Computed values

According to r²SCANh, BaZn2O3 (Immm, orthorhombic) has a magnetic moment per formula unit of 0.00 μB. According to r²SCAN+rVV10, Au2Sc2SnS4 (Pm, monoclinic) has a total magnetic moment of 0.00 μB/formula unit.